Formula	Method	Result	measured
scheelite-type KReO<sub>4</sub>	DFT (r2SCAN)	mass density 4.73 g cm⁻³; formation energy ΔE<sub>cp</sub> relative to the most competing phases -211 meV/atom; cohesion energy 5.35 eV atom⁻¹	density = 4.68 g/cm³ (tetragonal)
B2 ScPd	DFT (r2SCAN)	mass density 7.03 g cm⁻³; formation energy ΔE<sub>cp</sub> relative to the most competing phases -67 meV/atom; cohesion energy 4.97 eV atom⁻¹; Fermi-level density of states 0.60 per eV per atom	-